First-principles data

Task: estimate the r2SCAN meta-GGA result for the (10-14) surface of Th2CN (R-3m).
Answer: specific surface energy 0.98 J m-2

Task: estimate the r2SCAN meta-GGA result for ScMgIr (P-62m).
Answer: DOS(E_F) 0.45 per eV per atom

Task: estimate the r2SCAN meta-GGA result for lithium tetrafluoroaurate (C2/c).
Answer: lithium electric field gradient (EFG) asymmetry parameter 0.95, modulus of the lithium nuclear quadrupole coupling e²Qq/h 0.039 MHz and Li NQR frequency ν_NQR (highest line) 0.022 MHz

Task: estimate the r2SCAN meta-GGA result for recoil-free γ-ray resonance absorption by tin-119 in La5Sn2C2 (Pbam).
Answer: Sn isomer shift relative to CaSnO3 or SnO2 1.92 mm/s, quadrupolar splitting for Sn 0.71 mm/s, V_zz(Sn) -8.11 ×10²¹ V/m² and tin electric field gradient (EFG) asymmetry parameter 0.62